First-principles data

LuBiTe in P4/nmm; r²SCAN+rVV10; unit cell volume (6 atoms): 170.0 Å³
InSn2S4 in P21/m; r²SCAN+rVV10; unit cell volume: 649.0 Å³; number of formula units Z: 4
Be$_{2}$Cd$_{2}$HgTe$_{5}$ in R3m; PBEsol; unit cell volume (hexagonal axes): 875.2 Å³; number of formula units Z: 3
body-centered cubic silver; LDA; unit cell volume (2 atoms): 32.30 Å³; volume per atom: 16.15 Å³